Ga3AlP4 (I-42m); DFT (LDA); cell volume V: 321.3 Å³; number of atoms in the cell: 16